Computed values

When InGa5As4 (R3m) is calculated with r²SCAN + spin-orbit coupling (remark: The undoped crystal's own electrons and holes change the coefficient by 10 μV/K or more up to 10²⁰ per cm³ at 300 K, up to 10²⁰ at 600 K and up to 10²⁰ at 900 K, and the second set's often at heavier doping and lower temperature too. Those values, of which some even have their sign reversed, hang on the overlap, and on giving electrons and holes the same relaxation time. r2SCAN can close a real gap. HSE06 gives these bands no gap), the Seebeck coefficient S of the undoped material at 300 K is -4 uV/K and the Seebeck coefficient S of the undoped material at 900 K is -9 uV/K.
We ran r²SCAN+rVV10 on CsHg5Cl11 (C2/m, monoclinic) and found that its average phonon frequency of the Cs atoms is 58 1/cm, its average phonon frequency of the Hg atoms is 67 1/cm and its average phonon frequency of the Cl atoms is 162 1/cm.